Computed values

PBEsol gives bismuth oxide (space group R-3c, no. 167) a unit-cell volume (hexagonal axes, Z = 6) of 476.3 Å³.
r2SCAN predicts that ordered PbTe0.5S0.5 (space group R-3m, no. 166) has a unit-cell volume (hexagonal axes) of 366.2 Å³, a number of atoms in the cell of 12 and a volume per atom of 30.52 Å³.
r2SCAN gives KScSi (space group P4/nmm, no. 129) a unit-cell volume (Z = 2) of 179.5 Å³ and a volume per atom of 29.92 Å³.
r2SCAN predicts that HfTaC (space group Pnma, no. 62) has a unit-cell volume of 179.2 Å³ and a number of atoms in the cell of 12.
PBE gives LiAu2Sb2 (space group I4/mmm, no. 139) a unit-cell volume of 257.3 Å³ and a number of formula units Z of 2.
r2SCANh predicts that strontium pyroborate (space group P21/c, no. 14) has a unit-cell volume of 489.6 Å³ and a number of atoms in the cell of 36.
r2SCAN+U+rVV10 gives Sr3Fe3SbSi2O14 (space group P321, no. 150) a unit-cell volume of 306.6 Å³ and a number of atoms in the cell of 23.
r2SCAN+SOC predicts that SrZn3Al4 (space group P4/mmm, no. 123) has a unit-cell volume (Z = 1) of 153.4 Å³ and a volume per atom of 19.18 Å³.
PET-MAD-S 1.6 (machine-learned potential) predicts that Ga2InAsSb2 (space group P3m1) has a unit-cell volume of 173.2 Å³ and a number of formula units Z of 1.
HSE06 gives RbTlCu4Cl4I2 (space group Pm, no. 6) a unit-cell volume (Z = 1) of 339.6 Å³.
PBEsol gives Ge2TeSe (space group Pm, no. 6) a unit-cell volume of 101.1 Å³ and a number of formula units Z of 1.
r2SCAN+rVV10 gives AlTeBr (space group Pnma, no. 62) a unit-cell volume of 389.5 Å³ and a number of formula units Z of 4.
r2SCAN predicts that SrLaScZrO6 (space group Pc, no. 7) has a unit-cell volume of 272.0 Å³ and a number of atoms in the cell of 20.
PBEsol gives anatase titanium dioxide a unit-cell volume (12 atoms) of 136.2 Å³.
PBEsol predicts that Cr6S (space group P-31m, no. 162) has a unit-cell volume of 83.64 Å³, a number of formula units Z of 1 and a volume per atom of 11.95 Å³.
PBEsol predicts that CrPtPdNi (space group P2/m, no. 10) (remark: not the ground state) has a unit-cell volume (Z = 1) of 53.43 Å³.
PBEsol predicts that MnFe2Si (space group Fm-3m) has a unit-cell volume (16 atoms) of 168.2 Å³.
HSE06 predicts that Ca23Ge4VO32 (space group Cmmm) has a unit-cell volume of 1643 Å³ and a number of atoms in the cell of 120.
r2SCAN+rVV10 gives BaCa2Tl (space group I-4, no. 82) a unit-cell volume of 1265 Å³, a number of formula units Z of 8 and a volume per atom of 39.54 Å³.
r2SCAN+rVV10 predicts that Mg5CrAs4 (space group R3m) has a unit-cell volume (hexagonal axes, 180 atoms) of 3663 Å³.
r2SCAN gives PtNiCuAl3 (space group P4mm, no. 99) a unit-cell volume (6 atoms) of 78.14 Å³.
r2SCAN+rVV10 gives Cs2AgTaS4 (space group Fddd) a unit-cell volume of 2036 Å³ and a number of formula units Z of 8.
PET-OMat-S+D3(BJ) (machine-learned potential) predicts that SiGe5N8 (space group I-4, no. 82) has a unit-cell volume of 311.0 Å³ and a number of formula units Z of 2.
r2SCAN predicts that TaV3Ir2Co4 (space group Cmmm) has a unit-cell volume (Z = 4) of 500.4 Å³.
revTPSS gives SnGe4SeTe4 (space group Cm, no. 8) a unit-cell volume of 537.8 Å³ and a number of formula units Z of 2.
PET-OMat-S (machine-learned potential) gives Mg2PbHg4Te7 (space group R3m, no. 160) a unit-cell volume (hexagonal axes) of 1584 Å³ and a number of formula units Z of 3.
PBEsol gives Ru4Cu3Al3 (space group C2/m, no. 12) a unit-cell volume of 256.5 Å³ and a number of formula units Z of 2.
r2SCAN+U predicts that NdCu3Fe4O12 (space group Im-3) has a unit-cell volume (40 atoms) of 406.0 Å³.
PBEsol gives TaW7 (space group P2/m, no. 10) a unit-cell volume (Z = 1) of 127.3 Å³.
r2SCAN+rVV10 predicts that LiGeNbO5 (space group Pnma, no. 62) has a unit-cell volume of 387.8 Å³ and a number of atoms in the cell of 32.
r2SCAN predicts that TiV2Cu (space group P4mm, no. 99) has a unit-cell volume of 56.40 Å³ and a number of formula units Z of 1.
PBEsol gives Co4Cu5 (space group I4/mmm, no. 139) a unit-cell volume of 196.9 Å³, a number of atoms in the cell of 18 and a volume per atom of 10.94 Å³.